At the r2SCAN meta-GGA level, zinc-blende GaP shows a unit cell volume of 162.0 Å³, a number of atoms in the cell of 8 and a volume per atom of 20.25 Å³.

According to r2SCAN meta-GGA, tetragonal Ag6MgS4 in P42/nmc, tetragonal has a cell volume (22 atoms) of 473.2 Å³.

At the DFT (PBE) level, cubic ScSn3N4 in Pm-3m, cubic shows a volume of the unit cell of 111.0 Å³ and a number of atoms in the cell of 8.

According to r2SCAN meta-GGA, Mn14FeCo in P4/mmm has a unit cell volume of 220.0 Å³ and a number of formula units Z of 1.

At the DFT-LDA level, B2 CoGa in Pm-3m, cubic shows a unit-cell volume (2 atoms) of 22.38 Å³.

According to HSE06 hybrid DFT, chalcopyrite AgInSe2 in I-42d, tetragonal has a cell volume of 452.1 Å³ and a number of atoms in the cell of 16.

According to r2SCAN meta-GGA, rhombohedral Sc8C3OS3 in R-3m, rhombohedral has a unit-cell volume (hexagonal axes) of 698.4 Å³ and a number of formula units Z of 3.

At the r2SCAN+rVV10 level, monoclinic Cs2Ca2BiSb in P21/m, monoclinic shows a cell volume V of 479.5 Å³ and a number of atoms in the cell of 12.

At the r2SCAN meta-GGA level, hexagonal Ca6RuGa2 in P-62m, hexagonal shows a unit cell volume of 251.2 Å³ and a number of formula units Z of 1.

At the HSE06 hybrid DFT level, monoclinic PbHgTeSe in Cm, monoclinic shows a unit-cell volume (16 atoms) of 587.4 Å³.

At the r2SCAN+rVV10 level, Li3Mg2Cu3Ge2Si in Imm2 shows a unit cell volume (22 atoms) of 313.1 Å³.

According to HSE06 hybrid DFT, trigonal TaMoW2Co8 in P3m1, trigonal has a volume of the unit cell of 141.1 Å³, a number of formula units Z of 1 and a volume per atom of 11.76 Å³.

According to DFT (PBEsol), hexagonal Cd4Te3Se in P63mc, hexagonal has a unit-cell volume of 530.6 Å³ and a number of atoms in the cell of 16.

At the MACE-MPA-0 (machine-learned potential) level, rhombohedral In7P5As2 in R3m, rhombohedral shows a unit cell volume (hexagonal axes) of 1156 Å³ and a number of formula units Z of 3.

At the r2SCAN+SOC level, monoclinic Rb2ThPbSeS3 in Pm, monoclinic shows a unit cell volume of 249.6 Å³ and a number of atoms in the cell of 8.

According to PET-MAD-S 1.6 (machine-learned potential), orthorhombic GeC in Cmmm, orthorhombic has a unit-cell volume (Z = 4) of 127.7 Å³.

At the r2SCAN+rVV10 level, monoclinic Cs4NpBr7 in C2/m, monoclinic shows a unit-cell volume (Z = 2) of 1043 Å³.

At the DFT (PBEsol) level, ScPdLiAl in I-4m2 shows a cell volume V (8 atoms) of 125.4 Å³.

According to r2SCAN+rVV10, rhombohedral BiSbTe3 in R3m, rhombohedral has a conventional cell volume (hexagonal axes) of 509.3 Å³ and a number of atoms in the cell of 15.

At the PET-OMat-S (machine-learned potential) level, tetragonal LaIrSi3 in I4mm, tetragonal shows a cell volume V of 182.8 Å³, a number of atoms in the cell of 10 and a volume per atom of 18.28 Å³.

At the HSE06 hybrid DFT level, monoclinic AgAuIn2O4 in P2/m, monoclinic shows a cell volume V (8 atoms) of 118.3 Å³.

According to r2SCAN meta-GGA, monoclinic Sc3SeS3 in Cm, monoclinic has a cell volume V of 289.8 Å³, a number of formula units Z of 2 and a volume per atom of 20.70 Å³.

At the r2SCAN meta-GGA level, tetragonal ScMg5Ag4 in P4/mmm, tetragonal shows a cell volume of 191.5 Å³, a number of formula units Z of 1 and a volume per atom of 19.15 Å³.

According to r2SCAN meta-GGA, tetragonal RuCuGa in P4/nmm, tetragonal has a volume of the conventional unit cell of 78.42 Å³ and a number of atoms in the cell of 6.

According to MACE-MPA-0 (machine-learned potential), rock-salt LaSe in Fm-3m, cubic has a volume of the unit cell (Z = 4) of 227.1 Å³.

According to SevenNet-0 (machine-learned potential), Zr2HfPbSi2O12 in C2 has a conventional cell volume (Z = 2) of 768.2 Å³.

At the TM level, tetragonal Sr2NbO4 in I4/mmm, tetragonal shows a cell volume of 204.9 Å³, a number of formula units Z of 2 and a volume per atom of 14.64 Å³.

At the DFT (PBEsol) level, cubic AlLaO3 shows a cell volume V of 53.63 Å³ and a number of formula units Z of 1.

At the HSE06 hybrid DFT level, cubic LiAgSe in F-43m, cubic shows a unit cell volume (Z = 4) of 241.9 Å³.

According to HSE06 hybrid DFT, Bi2O2Se in I4/mmm has a conventional cell volume (10 atoms) of 183.9 Å³.

According to r2SCAN+D3(BJ)-ATM, Nb2Rh2In in I4/mmm has a unit cell volume (Z = 2) of 166.3 Å³.

At the CHGNet 0.3.0 (machine-learned potential) level, rhombohedral ScBi2FeO6 in R3, rhombohedral shows a unit-cell volume (hexagonal axes) of 403.1 Å³ and a number of atoms in the cell of 30.